DFT results

compound  symmetry  method  shortest Cu–F bond length [Å]  shortest Ga–F bond length [Å]  shortest K–F bond length [Å]
Cu1 F6 Ga1 K1  Pnma, #62  r²SCAN+U  1.87  1.87  2.81